First-principles data

[r2SCAN] Heusler Co2FeGe (Fm-3m): mean linear thermal expansivity at 1000 K = 10.4 10⁻⁶/K, mean linear thermal expansivity at 1300 K = 10.4 10⁻⁶/K
[r2SCAN] Ga₇AlAs₈ (F4̄3m): mean linear thermal expansivity at 1000 K = 7.0 10⁻⁶/K, mean linear thermal expansivity at 1300 K = 7.0 10⁻⁶/K
[r2SCAN+rVV10] HgCdTe₂ (P3m1): mean linear thermal expansivity at 1000 K = 4.0 10⁻⁶/K, mean linear thermal expansivity at 1300 K = 4.0 10⁻⁶/K
[r2SCAN] Fe13Ge3 (Pm-3m): mean linear thermal expansivity at 100 K = 7.5 10⁻⁶/K, mean linear thermal expansivity at 200 K = 11.5 10⁻⁶/K, mean linear thermal expansivity at 300 K = 12.6 10⁻⁶/K, mean linear thermal expansivity at 400 K = 13.0 10⁻⁶/K, mean linear thermal expansivity at 500 K = 13.1 10⁻⁶/K, mean linear thermal expansivity at 700 K = 13.2 10⁻⁶/K